Calculated properties

* WSeS on PtSe2: r²SCAN+rVV10 interfacial binding energy (E$_{b}$) 16.03 meV/Å^2, interface spacing 3.398 Å, potential step due to the interface dipole -0.009 eV
* monoclinic Ni$_{2}$CuLi$_{3}$O$_{6}$ [C2/m]: HSE largest magnitude of the magnetisation integrated over one Cu-centred atomic sphere 1.08 Bohr magnetons, largest magnitude of the magnetisation integrated over one Ni-centred atomic sphere 0.86 Bohr magnetons, largest magnitude of the magnetisation integrated over one O-centred atomic sphere 0.39 Bohr magnetons